First-principles data

Within r²SCAN, ZnSiAsP (I212121) is found to have an optical dielectric constant of 10.2, an ionic dielectric constant of 1.71, a refractive index (RI) of 3.19, a birefringence δ of 0.028, a sub-bandgap reflectance of 0.273 and an electronic dipole polarizability of 14.5 Å³ per formula unit.

Ca$_2$Cu$_3$O$_5$ (Cmmm) was studied in HSE, where its optical dielectric constant equals 4.81, its refractive index (RI) equals 2.19, its birefringence δ equals 0.519, its sub-bandgap reflectance equals 0.140 and its electronic dipole polarizability equals 15.7 Å³ per formula unit.